Computed values

r²SCAN predicts that the WRu3(10-10) surface [#194] has a surface energy per unit area of 2.73 J/m2.